DFT (r2SCAN) predicts that CdIn5Sn2O12 in R3 has an epitaxial strain on SrTiO₃(111) (best simple symmetry-preserving lattice match) of 0.1 %.
DFT (r2SCAN) gives tetragonal Ti₄Ru₅Ga in P4/mmm, No. 123 an avg. Im ε_inter for λ from 800 to 2500 nm of 14.
rVV10 predicts that trigonal ordered VS₀.₅SeTe₀.₅ in P3m1, No. 156 (remark: without LO-TO splitting) has a top zone-centre optical mode of 327 cm-1.
DFT (r2SCAN) predicts that YPd2Cu3 in P6/mmm has a real part of the dielectric function at 633 nm of -6.8 and an imaginary dielectric function ε2(633 nm) of 15.
DFT (r2SCAN) gives tetragonal Ag₂MgSnS₄ in I-4, No. 82 a per-axis u_rms of Mg at T = 0 K of 6.2 pm, a per-axis u_rms of Mg at T = 300 K of 12.9 pm, a per-axis u_rms of S at T = 0 K of 5.6 pm, a per-axis u_rms of S at T = 300 K of 12.9 pm, a per-axis u_rms of Ag at T = 0 K of 5.8 pm and a per-axis u_rms of Ag at T = 300 K of 19.0 pm.
RPA+ on r2SCAN's orbitals gives H migration by the interstitial mechanism in GeO2 (rutile, charge +1) (remark: this method missed its lab check) a [0 0 1] migration barrier of 0.79 eV.
DFT (r2SCAN) gives HfTa2Fe3 in P4/mmm a zz component of the Hf electric-field-gradient tensor in its principal axis system of -10.6 ×10²¹ V/m², an EFG asymmetry (Hf) of 0.00, a magnitude of the Hf quadrupole coupling constant of 865 MHz, a highest nuclear quadrupole resonance frequency of hafnium of 185 MHz, a zz component of the Ta electric-field-gradient tensor in its principal axis system of 8.00 ×10²¹ V/m² and an EFG asymmetry (Ta) of 0.00.
DFT (r2SCAN) gives TaV2Mo5 in I4/mmm a phonon-limited in-plane resistivity ρab at 300 K of 5.155 uOhm cm, a c-axis resistivity due to electron-phonon scattering at 300 K of 5.244 uOhm cm, a λ of 0.260 and a 300 K electron mean free path of 15.70 nm.
DFT (r2SCAN) gives hexagonal LaNiP in P6₃/mmc, No. 194 a theoretical E_gap of 0.0 eV.
optB88-vdW gives the (10-10) surface of RuIr in P-3m1 (4.7 Å film) an average DOS within approximately ±0.2 eV of the Fermi level of 1.109 states/eV per atom.
DFT (r2SCAN) gives orthorhombic YPd in Cmcm, No. 63 an unscreened free-electron (Drude) plasma energy of 4.76 eV, a lowest unscreened intraband plasma energy over electric-field directions of 3.61 eV, a lowest bulk plasmon energy of 11.40 eV, a plasmonic figure of merit −ε′/ε″ at 633 nm of 0.20, a fraction of incident sunlight absorbed by an opaque specimen of 43 % and a daylight transmittance of a 10 nm film of 32 %.
DFT (r2SCAN) predicts that rhombohedral ordered ScHf₀.₅Zr₀.₅ in R3m, No. 160 has a density of states at the Fermi level with spin-orbit coupling of 1.16 per eV per atom and a cohesive energy with SOC of 4.85 eV atom⁻¹.
HSE06+BSE predicts that AlCrO2Cl2 in Pmm2 has an Eb (lowest direct exciton) of 2.631 eV and a first bright exciton energy EX of 3.291 eV.
r2SCAN+U gives triclinic Cd₂Cr₂O₇ in P-1, No. 2 a net magnetization of 0.2 Bohr magnetons per atom.
r2SCAN+rVV10 gives a film of FePt (100) (P4/mmm) on HfO₂ (001) (P4₂/nmc), fit 2 a smallest cross-interface atomic separation of 2.00 Å and an interface dipole of -0.550 eV.
DFT (r2SCAN) gives Ruddlesden–Popper Sr₄Ru₃O₁₀ in Cmce, No. 64 an average Sr vibrational frequency ωav of 130 cm-1, an average Ru vibrational frequency ωav of 248 cm-1 and an average O vibrational frequency ωav of 378 cm-1.
r2SCAN+rVV10 predicts that tetragonal SeO₂ (201) in P4₁2₁2, No. 92 (remark: perhaps lowered by a distortion) has a surface formation energy of 0.3 J/m^2.
r2SCAN+rVV10 gives a-Hf₃₂.₈Lu₄.₇Al₂O₃₀.₃N₃₀.₃ (remark: a learned potential made the glass) a Cahill-Pohl minimum thermal conductivity at 300 K of 0.89 W/(m·K), a Cahill–Pohl κ_min in the high-temperature limit of 0.98 W/(m·K), a longitudinal sound speed cL of 4.80 km s⁻¹ and a transverse sound velocity vt of 2.49 km s⁻¹.
DFT (r2SCAN) gives hexagonal Mg₁₄SiBi in P-6m2, No. 187 an electron population outside the atomic regions per formula unit of 7.90.
optB88-vdW predicts that NiO in Fm-3m has a TO phonon frequency at Γ of 350 cm-1. Measurements on it find a zone-centre TO phonon of 401 cm⁻¹ (298 K, infrared absorption).
DFT (r2SCAN) predicts that tetragonal TiV₄Fe₅ in P4/mmm, No. 123 (remark: metallic, and in good metals electrons carry most of the heat) has a bulk-to-shear modulus ratio of 1.27, a vl of 5.88 km s⁻¹, a transverse sound velocity of 3.64 km s⁻¹, a mean sound speed of 4.02 km s⁻¹, a TD of 511 K and a minimum phonon thermal conductivity of 1.3 W/(m·K).
r2SCAN+U predicts that Ba2MnO4 in I4/mmm has an electron effective mass m* of 0.43 m0.
r2SCAN+rVV10 predicts that rhombohedral Si₃BN₅ in R-3, No. 148 has a ρ of 3.04 g/cc, an energy relative to competing phases of 39 meV per atom and a cohesive energy Ec of 6.29 eV atom⁻¹.
DFT (r2SCAN) predicts that rhombohedral Rh₃PtZn₄ in R-3m, No. 166 has a bulk modulus B0 of 198 GPa.